Compound	Space group	Functional	Remark	Result
orthorhombic SrAc2H8	Immm, #71	DFT-r2SCAN	-	energy above the convex hull 0.0 meV/atom; cohesive energy 3.18 eV/atom; theoretical density 6.13 g cm⁻³; DFT+SOC formation energy -0.675 eV/atom
orthorhombic Rb2KCo2F7	Imm2, #44	r2SCAN+U	-	energy above the convex hull 0.0 meV/atom; theoretical density 4.16 g cm⁻³
cubic Ba2DyBiO6	Fm-3m, #225	DFT-r2SCAN	4f levels left out	energy above the convex hull 6 meV/atom; theoretical density 7.74 g cm⁻³; DFT+SOC formation energy -2.637 eV/atom
monoclinic C10H17NO5S	C2, #5	r2SCAN+rVV10	-	energy above the convex hull 143 meV/atom; cohesive energy 4.50 eV/atom; theoretical density 1.52 g cm⁻³
In2PuO6	P42/mnm	DFT-r2SCAN	-	energy above the convex hull 77 meV/atom; cohesive energy 4.94 eV/atom; theoretical density 7.84 g cm⁻³; DFT+SOC formation energy -2.203 eV/atom
tetragonal NH4CrF4	P4_2/mbc, #135	r2SCAN+U+rVV10	-	energy above the convex hull 0.0 meV/atom; theoretical density 2.81 g cm⁻³
monoclinic La(NO3)3	P2_1/c, #14	r2SCAN+rVV10	-	energy above the convex hull 0.0 meV/atom; cohesive energy 4.49 eV/atom; theoretical density 3.05 g cm⁻³
hexagonal Co(OH)Cl	P6_3mc, #186	r2SCAN+U+rVV10	-	energy above the convex hull 29 meV/atom; theoretical density 3.74 g cm⁻³
triclinic C8H12Cl2N2O2	P-1, #2	r2SCAN+rVV10	-	energy above the convex hull 273 meV/atom; cohesive energy 4.44 eV/atom; theoretical density 1.61 g cm⁻³
orthorhombic KLuMgTe3	Cmcm, #63	r2SCAN+rVV10	-	energy above the convex hull 31 meV/atom; cohesive energy 3.83 eV/atom; theoretical density 5.21 g cm⁻³; DFT+SOC formation energy -1.352 eV/atom
NpO2Br2	I4/mmm	r2SCAN+rVV10	-	energy above the convex hull 126 meV/atom; cohesive energy 4.81 eV/atom; theoretical density 5.53 g cm⁻³; DFT+SOC formation energy -2.150 eV/atom
monoclinic SrGe2I6	C2/m, #12	r2SCAN+rVV10	-	energy above the convex hull 23 meV/atom; cohesive energy 2.92 eV/atom; theoretical density 4.69 g cm⁻³; DFT+SOC formation energy -0.815 eV/atom
cubic TlHg2UF6	Fm-3m, #225	r2SCAN+U	-	energy above the convex hull 86 meV/atom; theoretical density 6.70 g cm⁻³
orthorhombic Fr2KInSb2	Ibam, #72	r2SCAN+rVV10	-	energy above the convex hull 0.0 meV/atom; theoretical density 5.44 g cm⁻³; DFT+SOC formation energy -0.605 eV/atom
zircon-type holmium phosphate	-	DFT-r2SCAN	4f levels left out	energy above the convex hull 0.0 meV/atom; theoretical density 6.12 g cm⁻³
monoclinic Na3CeI6	C2, #5	r2SCAN+U	-	energy above the convex hull 5 meV/atom; theoretical density 3.96 g cm⁻³
tetragonal InAlN2	I-42d, #122	DFT-r2SCAN	-	energy above the convex hull 35 meV/atom; cohesive energy 4.72 eV/atom; theoretical density 5.54 g cm⁻³
Ti2VNiIr2Al2	P-4m2	DFT-r2SCAN	-	energy above the convex hull 0.0 meV/atom; cohesive energy 5.89 eV/atom; theoretical density 9.54 g cm⁻³; DFT+SOC formation energy -0.870 eV/atom
rhombohedral Ca6EuO(PO4)4	R-3m, #166	DFT-r2SCAN	-	energy above the convex hull 5 meV/atom; cohesive energy 5.87 eV/atom; theoretical density 3.66 g cm⁻³
orthorhombic Rb2CoAuO4	Amm2, #38	r2SCAN+U	-	energy above the convex hull 0.0 meV/atom; theoretical density 4.93 g cm⁻³; DFT+SOC formation energy -1.195 eV/atom
monoclinic Rb3Cu2CoF9	C2, #5	r2SCAN+U	-	energy above the convex hull 13 meV/atom; theoretical density 4.86 g cm⁻³
monoclinic Fe10O11F9	Pm, #6	r2SCAN+U	-	energy above the convex hull 34 meV/atom; theoretical density 4.58 g cm⁻³
orthorhombic K2AgPbCl5	Cmc2_1, #36	r2SCAN+rVV10	-	energy above the convex hull 20 meV/atom; cohesive energy 3.28 eV/atom; theoretical density 3.84 g cm⁻³; DFT+SOC formation energy -1.611 eV/atom
orthorhombic Rb2LiFeMo3O12	Pnma, #62	r2SCAN+U	-	energy above the convex hull 1 meV/atom; theoretical density 3.90 g cm⁻³
orthorhombic YBO2Se	Cmc2_1, #36	DFT-r2SCAN	-	energy above the convex hull 0.0 meV/atom; cohesive energy 6.42 eV/atom; theoretical density 3.60 g cm⁻³
rhombohedral Ba3LaYS6	R-3c, #167	r2SCAN+rVV10	-	energy above the convex hull 0.0 meV/atom; cohesive energy 5.57 eV/atom; theoretical density 4.43 g cm⁻³
monoclinic RbCaTiBr6	C2/c, #15	r2SCAN+U+rVV10	-	energy above the convex hull 35 meV/atom; theoretical density 3.40 g cm⁻³
monoclinic Zn2NpO2(PO4)2	C2/m, #12	DFT-r2SCAN	-	energy above the convex hull 0.0 meV/atom; cohesive energy 5.25 eV/atom; theoretical density 5.15 g cm⁻³; DFT+SOC formation energy -2.431 eV/atom
monoclinic K2LaPrO4	P2/m, #10	DFT-r2SCAN	4f levels left out	energy above the convex hull 0.0 meV/atom; theoretical density 4.77 g cm⁻³
Ca2CoPdO5	Cmc21	r2SCAN+U	-	energy above the convex hull 76 meV/atom; theoretical density 5.18 g cm⁻³
monoclinic Ba3CoMn2O9	C2/m, #12	r2SCAN+U	-	energy above the convex hull 0.0 meV/atom; theoretical density 6.24 g cm⁻³
Cu6MgOF11	P1	r2SCAN+U	-	energy above the convex hull 95 meV/atom; theoretical density 4.77 g cm⁻³